First-principles data

Crystal & Symmetry & System & Method & Remark & Result \\
\hline
barium divanadate (Ba₂V₂O₇) & P1̄ & electron carriers & r2SCAN+SOC & The electrons are so heavy that they may hop rather than move in bands, which the calculation assumes & Seebeck coefficient at 600 K (doping 1e+18 per cm³) -790 μV/K; Seebeck coefficient at 600 K (doping 1e+19 per cm³) -592 μV/K; Seebeck coefficient at 600 K (doping 1e+20 per cm³) -393 μV/K; Seebeck coefficient at 600 K (doping 1e+21 per cm³) -197 μV/K \\
RhTaO₄ & I4₁md & electron carriers & HSE06+SOC & - & Seebeck coefficient at 600 K (doping 1e+18 per cm³) -714 μV/K; Seebeck coefficient at 600 K (doping 1e+19 per cm³) -516 μV/K; Seebeck coefficient at 600 K (doping 1e+20 per cm³) -320 μV/K; Seebeck coefficient at 600 K (doping 1e+21 per cm³) -139 μV/K \\
CsCuZrSe₃ & Cmcm & electron carriers & HSE06+SOC & - & Seebeck coefficient at 600 K (doping 1e+18 per cm³) -672 μV/K; Seebeck coefficient at 600 K (doping 1e+19 per cm³) -474 μV/K; Seebeck coefficient at 600 K (doping 1e+20 per cm³) -277 μV/K; Seebeck coefficient at 600 K (doping 1e+21 per cm³) -83 μV/K \\
AlNbO4 & C2/m & holes & r2SCAN+SOC & The holes are so heavy that they may hop rather than move in bands, which the calculation assumes & Seebeck coefficient at 600 K (doping 1e+18 per cm³) 769 μV/K; Seebeck coefficient at 600 K (doping 1e+19 per cm³) 571 μV/K; Seebeck coefficient at 600 K (doping 1e+20 per cm³) 372 μV/K; Seebeck coefficient at 600 K (doping 1e+21 per cm³) 171 μV/K \\
AgPS & Pnma & p-type conduction & r2SCAN+SOC & The undoped crystal's own electrons and holes change the coefficient by 10 μV/K or more up to 10¹⁹ per cm³ at 600 K and up to 10²⁰ at 900 K, and the second set's often at heavier doping and lower temperature too. Those values, of which some even have their sign reversed, hang on the gap, and on giving electrons and holes the same relaxation time. r2SCAN usually makes a gap too narrow. HSE06 gives these bands a gap of 0.89 eV & Seebeck coefficient at 600 K (doping 1e+18 per cm³) -1 μV/K; Seebeck coefficient at 600 K (doping 1e+19 per cm³) 253 μV/K; Seebeck coefficient at 600 K (doping 1e+20 per cm³) 146 μV/K; Seebeck coefficient at 600 K (doping 1e+21 per cm³) 51 μV/K \\
barium hydride iodide (BaHI) & P4/nmm & p-type conduction & HSE06+SOC & - & Seebeck coefficient at 600 K (doping 1e+18 per cm³) 548 μV/K; Seebeck coefficient at 600 K (doping 1e+19 per cm³) 352 μV/K; Seebeck coefficient at 600 K (doping 1e+20 per cm³) 175 μV/K; Seebeck coefficient at 600 K (doping 1e+21 per cm³) 88 μV/K \\
Sr₃Ti₂O₅F₄ & I4/mmm & electron carriers & HSE06+SOC & - & Seebeck coefficient at 600 K (doping 1e+18 per cm³) -594 μV/K; Seebeck coefficient at 600 K (doping 1e+19 per cm³) -397 μV/K; Seebeck coefficient at 600 K (doping 1e+20 per cm³) -214 μV/K; Seebeck coefficient at 600 K (doping 1e+21 per cm³) -121 μV/K \\
B2 RhGa & Pm-3m & holes & HSE06+SOC & - & Seebeck coefficient at 600 K (doping 1e+18 per cm³) -6 μV/K; Seebeck coefficient at 600 K (doping 1e+19 per cm³) -6 μV/K; Seebeck coefficient at 600 K (doping 1e+20 per cm³) -6 μV/K; Seebeck coefficient at 600 K (doping 1e+21 per cm³) -6 μV/K \\
Pd3Bi2Se2 & C2/m & electrons & HSE06+SOC & - & Seebeck coefficient at 600 K (doping 1e+18 per cm³) -8 μV/K; Seebeck coefficient at 600 K (doping 1e+19 per cm³) -8 μV/K; Seebeck coefficient at 600 K (doping 1e+20 per cm³) -7 μV/K; Seebeck coefficient at 600 K (doping 1e+21 per cm³) -1 μV/K \\
rubidium silicofluoride (Rb₂SiF₆) & Fm3̄m & electron carriers & r2SCAN+SOC & - & Seebeck coefficient at 600 K (doping 1e+18 per cm³) -504 μV/K; Seebeck coefficient at 600 K (doping 1e+19 per cm³) -308 μV/K; Seebeck coefficient at 600 K (doping 1e+20 per cm³) -131 μV/K \\
Mg₃CdSe₄ & P4̄3m & p-type conduction & HSE06+SOC & - & Seebeck coefficient at 600 K (doping 1e+18 per cm³) 681 μV/K; Seebeck coefficient at 600 K (doping 1e+19 per cm³) 483 μV/K; Seebeck coefficient at 600 K (doping 1e+20 per cm³) 290 μV/K; Seebeck coefficient at 600 K (doping 1e+21 per cm³) 129 μV/K \\
barium cerium oxide (BaCeO₃) & Imma & electron carriers & r2SCAN+SOC & The electrons are so heavy that they may hop rather than move in bands, which the calculation assumes & Seebeck coefficient at 600 K (doping 1e+18 per cm³) -977 μV/K; Seebeck coefficient at 600 K (doping 1e+19 per cm³) -779 μV/K; Seebeck coefficient at 600 K (doping 1e+20 per cm³) -581 μV/K; Seebeck coefficient at 600 K (doping 1e+21 per cm³) -387 μV/K \\
Ag₃CuS₂ & I4₁/a & p-type conduction & r2SCAN+SOC & The undoped crystal's own electrons and holes change the coefficient by 10 μV/K or more up to 10¹⁸ per cm³ at 900 K, and the second set's often at heavier doping and lower temperature too. Those values hang on the gap, and on giving electrons and holes the same relaxation time. r2SCAN usually makes a gap too narrow. HSE06 gives these bands a gap of 1.94 eV & Seebeck coefficient at 600 K (doping 1e+18 per cm³) 763 μV/K; Seebeck coefficient at 600 K (doping 1e+19 per cm³) 565 μV/K; Seebeck coefficient at 600 K (doping 1e+20 per cm³) 366 μV/K; Seebeck coefficient at 600 K (doping 1e+21 per cm³) 170 μV/K \\
Rb₂AgAsS₄ & P1̄ & electron carriers & r2SCAN+SOC & - & Seebeck coefficient at 600 K (doping 1e+18 per cm³) -573 μV/K; Seebeck coefficient at 600 K (doping 1e+19 per cm³) -377 μV/K; Seebeck coefficient at 600 K (doping 1e+20 per cm³) -202 μV/K; Seebeck coefficient at 600 K (doping 1e+21 per cm³) -80 μV/K \\
distrontium titanate (Sr₂TiO₄) & P2₁/c & electron carriers & r2SCAN+SOC & - & Seebeck coefficient at 600 K (doping 1e+18 per cm³) -722 μV/K; Seebeck coefficient at 600 K (doping 1e+19 per cm³) -524 μV/K; Seebeck coefficient at 600 K (doping 1e+20 per cm³) -332 μV/K; Seebeck coefficient at 600 K (doping 1e+21 per cm³) -164 μV/K \\
Sc₂TiO₅ & Cmcm & electron carriers & r2SCAN+SOC & - & Seebeck coefficient at 600 K (doping 1e+18 per cm³) -824 μV/K; Seebeck coefficient at 600 K (doping 1e+19 per cm³) -626 μV/K; Seebeck coefficient at 600 K (doping 1e+20 per cm³) -427 μV/K; Seebeck coefficient at 600 K (doping 1e+21 per cm³) -230 μV/K \\
GaAl7O12 & R-3 & electrons & r2SCAN+SOC & - & Seebeck coefficient at 600 K (doping 1e+18 per cm³) -473 μV/K; Seebeck coefficient at 600 K (doping 1e+19 per cm³) -278 μV/K; Seebeck coefficient at 600 K (doping 1e+20 per cm³) -110 μV/K \\
LaCuW2O8 & P-1 & holes & r2SCAN+SOC & The undoped crystal's own electrons and holes change the coefficient by 10 μV/K or more up to 10¹⁸ per cm³ at 900 K, and the second set's often at heavier doping and lower temperature too. Those values hang on the gap, and on giving electrons and holes the same relaxation time. r2SCAN usually makes a gap too narrow. HSE06 gives these bands a gap of 2.63 eV & Seebeck coefficient at 600 K (doping 1e+18 per cm³) 756 μV/K; Seebeck coefficient at 600 K (doping 1e+19 per cm³) 558 μV/K; Seebeck coefficient at 600 K (doping 1e+20 per cm³) 360 μV/K; Seebeck coefficient at 600 K (doping 1e+21 per cm³) 163 μV/K \\
Ca₃Al₃NbSi₂O₁₄ & P321 & electron carriers & r2SCAN+SOC & - & Seebeck coefficient at 600 K (doping 1e+18 per cm³) -782 μV/K; Seebeck coefficient at 600 K (doping 1e+19 per cm³) -584 μV/K; Seebeck coefficient at 600 K (doping 1e+20 per cm³) -385 μV/K; Seebeck coefficient at 600 K (doping 1e+21 per cm³) -184 μV/K \\
Ag2SiS3 & P21/c & electrons & r2SCAN+SOC & - & Seebeck coefficient at 600 K (doping 1e+18 per cm³) -418 μV/K; Seebeck coefficient at 600 K (doping 1e+19 per cm³) -227 μV/K; Seebeck coefficient at 600 K (doping 1e+20 per cm³) -80 μV/K \\
K2Pb2Ge2O7 & P-3 & holes & r2SCAN+SOC & - & Seebeck coefficient at 600 K (doping 1e+18 per cm³) 750 μV/K; Seebeck coefficient at 600 K (doping 1e+19 per cm³) 552 μV/K; Seebeck coefficient at 600 K (doping 1e+20 per cm³) 354 μV/K; Seebeck coefficient at 600 K (doping 1e+21 per cm³) 159 μV/K \\
antimony selenide iodide (SbSeI) & Pnma & p-type conduction & r2SCAN+SOC & The undoped crystal's own electrons and holes change the coefficient by 10 μV/K or more up to 10¹⁸ per cm³ at 900 K, and the second set's often at heavier doping and lower temperature too. Those values hang on the gap, and on giving electrons and holes the same relaxation time. r2SCAN usually makes a gap too narrow. HSE06 gives these bands a gap of 1.81 eV & Seebeck coefficient at 600 K (doping 1e+18 per cm³) 752 μV/K; Seebeck coefficient at 600 K (doping 1e+19 per cm³) 553 μV/K; Seebeck coefficient at 600 K (doping 1e+20 per cm³) 355 μV/K; Seebeck coefficient at 600 K (doping 1e+21 per cm³) 160 μV/K \\
Sr₂MgH₆ & P3̄m1 & p-type conduction & HSE06+SOC & - & Seebeck coefficient at 600 K (doping 1e+18 per cm³) 687 μV/K; Seebeck coefficient at 600 K (doping 1e+19 per cm³) 488 μV/K; Seebeck coefficient at 600 K (doping 1e+20 per cm³) 291 μV/K; Seebeck coefficient at 600 K (doping 1e+21 per cm³) 101 μV/K \\
Ba₄Nb₂WO₁₂ & R3m & electron carriers & r2SCAN+SOC & - & Seebeck coefficient at 600 K (doping 1e+18 per cm³) -669 μV/K; Seebeck coefficient at 600 K (doping 1e+19 per cm³) -472 μV/K; Seebeck coefficient at 600 K (doping 1e+20 per cm³) -282 μV/K; Seebeck coefficient at 600 K (doping 1e+21 per cm³) -148 μV/K \\
cadmium oxyorthosilicate (Cd₃SiO₅) & P4/nmm & p-type conduction & HSE06+SOC & - & Seebeck coefficient at 600 K (doping 1e+18 per cm³) 783 μV/K; Seebeck coefficient at 600 K (doping 1e+19 per cm³) 585 μV/K; Seebeck coefficient at 600 K (doping 1e+20 per cm³) 389 μV/K; Seebeck coefficient at 600 K (doping 1e+21 per cm³) 204 μV/K \\
LiNbWO6 & P-421m & electrons & HSE06+SOC & - & Seebeck coefficient at 600 K (doping 1e+18 per cm³) -810 μV/K; Seebeck coefficient at 600 K (doping 1e+19 per cm³) -612 μV/K; Seebeck coefficient at 600 K (doping 1e+20 per cm³) -414 μV/K; Seebeck coefficient at 600 K (doping 1e+21 per cm³) -218 μV/K \\
NaLi₃Si₆ & Pnma & electron carriers & r2SCAN+SOC & The undoped crystal's own electrons and holes change the coefficient by 10 μV/K or more up to 10¹⁸ per cm³ at 300 K, up to 10¹⁹ at 600 K and up to 10²⁰ at 900 K, and the second set's often at heavier doping and lower temperature too. Those values, of which some even have their sign reversed, hang on the gap, and on giving electrons and holes the same relaxation time. r2SCAN usually makes a gap too narrow. HSE06 gives these bands a gap of 0.47 eV & Seebeck coefficient at 600 K (doping 1e+19 per cm³) -203 μV/K; Seebeck coefficient at 600 K (doping 1e+20 per cm³) -257 μV/K; Seebeck coefficient at 600 K (doping 1e+21 per cm³) -92 μV/K \\
K₃(CO₃)F & R3̄c & electron carriers & r2SCAN+SOC & - & Seebeck coefficient at 600 K (doping 1e+18 per cm³) -514 μV/K; Seebeck coefficient at 600 K (doping 1e+19 per cm³) -318 μV/K; Seebeck coefficient at 600 K (doping 1e+20 per cm³) -139 μV/K \\
lanthanum pyrosilicate (La₂Si₂O₇) & P2₁/c & p-type conduction & HSE06+SOC & - & Seebeck coefficient at 600 K (doping 1e+18 per cm³) 768 μV/K; Seebeck coefficient at 600 K (doping 1e+19 per cm³) 570 μV/K; Seebeck coefficient at 600 K (doping 1e+20 per cm³) 374 μV/K; Seebeck coefficient at 600 K (doping 1e+21 per cm³) 196 μV/K \\
CaInBr3 & Cmcm & electrons & HSE06+SOC & - & Seebeck coefficient at 600 K (doping 1e+18 per cm³) -562 μV/K; Seebeck coefficient at 600 K (doping 1e+19 per cm³) -369 μV/K; Seebeck coefficient at 600 K (doping 1e+20 per cm³) -214 μV/K; Seebeck coefficient at 600 K (doping 1e+21 per cm³) -116 μV/K \\
Tl₂CdSnTe₄ & I4̄2m & p-type conduction & HSE06+SOC & - & Seebeck coefficient at 600 K (doping 1e+18 per cm³) 480 μV/K; Seebeck coefficient at 600 K (doping 1e+19 per cm³) 290 μV/K; Seebeck coefficient at 600 K (doping 1e+20 per cm³) 118 μV/K; Seebeck coefficient at 600 K (doping 1e+21 per cm³) 50 μV/K \\
La2MoO6 & I41/acd & holes & HSE06+SOC & - & Seebeck coefficient at 600 K (doping 1e+18 per cm³) 805 μV/K; Seebeck coefficient at 600 K (doping 1e+19 per cm³) 607 μV/K; Seebeck coefficient at 600 K (doping 1e+20 per cm³) 409 μV/K; Seebeck coefficient at 600 K (doping 1e+21 per cm³) 210 μV/K \\